DFT results

r2SCAN meta-GGA gives Nb10ZnAl4 [I4/m] a unit cell volume of 519.6 Å³ and a number of atoms in the cell of 30.

PET-OMat-S (machine-learned potential) gives TiNi2Pd2Cu3 [P4mm] a unit cell volume of 102.6 Å³ and a number of formula units Z of 1.